{"formula": "CaPbBr₄", "sg": "No. 14", "xc": "r2SCAN with spin-orbit coupling", "VB-edge spin splitting Δv from r2SCAN [meV]": 0.000, "r2SCAN Rashba coefficient αR at the valence band maximum [eV Å]": 0.00, "CB-edge spin splitting Δc from r2SCAN [meV]": 0.000, "Rashba parameter at the conduction band minimum (r2SCAN) [eV Å]": 0.00, "ΔE_valley (VBM, r2SCAN) [meV]": 0.000}
{"formula": "(H₃O)Ge₂HBr₂", "sg": "No. 160", "xc": "r2SCAN with spin-orbit coupling", "VB-edge spin splitting Δv from r2SCAN [meV]": 0.000, "r2SCAN Rashba coefficient αR at the valence band maximum [eV Å]": 0.00, "CB-edge spin splitting Δc from r2SCAN [meV]": 0.000, "Rashba parameter at the conduction band minimum (r2SCAN) [eV Å]": 0.13, "fraction of the CBM spin texture along a single axis (r2SCAN) [%]": 50}
{"formula": "AuSbSe", "sg": "Pca21", "xc": "r2SCAN with spin-orbit coupling", "VB-edge spin splitting Δv from r2SCAN [meV]": 126, "CB-edge spin splitting Δc from r2SCAN [meV]": 96, "ΔE_valley (VBM, r2SCAN) [meV]": 126}
{"formula": "Ruddlesden–Popper Cs₂PbI₂Cl₂", "xc": "r2SCAN with spin-orbit coupling", "VB-edge spin splitting Δv from r2SCAN [meV]": 0.000, "r2SCAN Rashba coefficient αR at the valence band maximum [eV Å]": 0.00, "CB-edge spin splitting Δc from r2SCAN [meV]": 0.000, "Rashba parameter at the conduction band minimum (r2SCAN) [eV Å]": 0.00, "ΔE_valley (VBM, r2SCAN) [meV]": 0.000}